First-principles data

monoclinic Ag6SF5 in No. 12 was studied in DFT-r2SCAN, where its Fermi-level DOS projected onto Ag 4d orbitals (per eV per Ag atom) equals 0.55, its Fermi-level DOS projected onto S 3p orbitals (per eV per S atom) equals 1.80 and its Fermi-level DOS projected onto F 2p orbitals (per eV per F atom) equals 0.20.
Within DFT-r2SCAN, monoclinic Sc6GeC2S3 in No. 12 is found to have a Fermi-level DOS projected onto Sc 3d orbitals (per eV per Sc atom) of 0.18, a Fermi-level DOS projected onto Ge 4s orbitals (per eV per Ge atom) of 0.001, a Fermi-level DOS projected onto Ge 4p orbitals (per eV per Ge atom) of 0.24, a Fermi-level DOS projected onto C 2p orbitals (per eV per C atom) of 0.016 and a Fermi-level DOS projected onto S 3p orbitals (per eV per S atom) of 0.018.
Within DFT-r2SCAN, orthorhombic PtCu6Au5 in No. 71 is found to have a Fermi-level DOS projected onto Pt 5d orbitals (per eV per Pt atom) of 0.23, a Fermi-level DOS projected onto Cu 3d orbitals (per eV per Cu atom) of 0.099 and a Fermi-level DOS projected onto Au 5d orbitals (per eV per Au atom) of 0.057.
ScIr6Ga5 in Cmmm was studied in DFT-r2SCAN, where its Fermi-level DOS projected onto Sc 3d orbitals (per eV per Sc atom) equals 0.16, its Fermi-level DOS projected onto Ir 5d orbitals (per eV per Ir atom) equals 0.44, its Fermi-level DOS projected onto Ga 4s orbitals (per eV per Ga atom) equals 0.016 and its Fermi-level DOS projected onto Ga 4p orbitals (per eV per Ga atom) equals 0.099.
Within DFT-r2SCAN, rhombohedral V2Co3Ga2 in No. 166 is found to have a Fermi-level DOS projected onto V 3d orbitals (per eV per V atom) of 0.48, a Fermi-level DOS projected onto Co 3d orbitals (per eV per Co atom) of 0.32, a Fermi-level DOS projected onto Ga 4s orbitals (per eV per Ga atom) of 0.012 and a Fermi-level DOS projected onto Ga 4p orbitals (per eV per Ga atom) of 0.19.
Within DFT-r2SCAN, tetragonal ordered Hf1.5Zr0.5Pt in No. 99 is found to have a Fermi-level DOS projected onto Hf 5d orbitals (per eV per Hf atom) of 0.44, a Fermi-level DOS projected onto Zr 4d orbitals (per eV per Zr atom) of 0.48 and a Fermi-level DOS projected onto Pt 5d orbitals (per eV per Pt atom) of 0.20.
orthorhombic Ti6Co2Pt in No. 71 was studied in DFT-r2SCAN, where its Fermi-level DOS projected onto Ti 3d orbitals (per eV per Ti atom) equals 0.99, its Fermi-level DOS projected onto Co 3d orbitals (per eV per Co atom) equals 0.39 and its Fermi-level DOS projected onto Pt 5d orbitals (per eV per Pt atom) equals 0.13.
Within DFT-r2SCAN, rhombohedral Ga2Sn3 in No. 167 is found to have a Fermi-level DOS projected onto Ga 4s orbitals (per eV per Ga atom) of 0.12, a Fermi-level DOS projected onto Ga 4p orbitals (per eV per Ga atom) of 0.30, a Fermi-level DOS projected onto Sn 5s orbitals (per eV per Sn atom) of 0.095 and a Fermi-level DOS projected onto Sn 5p orbitals (per eV per Sn atom) of 0.50.
SrAu2InAl in P4/nmm was studied in DFT-r2SCAN, where its Fermi-level DOS projected onto Sr 4d orbitals (per eV per Sr atom) equals 0.55, its Fermi-level DOS projected onto Au 5d orbitals (per eV per Au atom) equals 0.088, its Fermi-level DOS projected onto In 5s orbitals (per eV per In atom) equals 0.045, its Fermi-level DOS projected onto In 5p orbitals (per eV per In atom) equals 0.50 and its Fermi-level DOS projected onto Al 3p orbitals (per eV per Al atom) equals 0.59.
orthorhombic BaSrPt2Sn4 in No. 38 was studied in DFT-r2SCAN, where its Fermi-level DOS projected onto Ba 5d orbitals (per eV per Ba atom) equals 0.35, its Fermi-level DOS projected onto Sr 4d orbitals (per eV per Sr atom) equals 0.28, its Fermi-level DOS projected onto Pt 5d orbitals (per eV per Pt atom) equals 0.20, its Fermi-level DOS projected onto Sn 5s orbitals (per eV per Sn atom) equals 0.051 and its Fermi-level DOS projected onto Sn 5p orbitals (per eV per Sn atom) equals 0.36.
tetragonal TaCoZn2 in No. 99 was studied in DFT-r2SCAN, where its Fermi-level DOS projected onto Ta 5d orbitals (per eV per Ta atom) equals 1.02, its Fermi-level DOS projected onto Co 3d orbitals (per eV per Co atom) equals 0.37 and its Fermi-level DOS projected onto Zn 3d orbitals (per eV per Zn atom) equals 0.014.
Within DFT-r2SCAN, rhombohedral Ti2PtN in No. 166 is found to have a Fermi-level DOS projected onto Ti 3d orbitals (per eV per Ti atom) of 0.72, a Fermi-level DOS projected onto Pt 5d orbitals (per eV per Pt atom) of 0.32 and a Fermi-level DOS projected onto N 2p orbitals (per eV per N atom) of 0.051.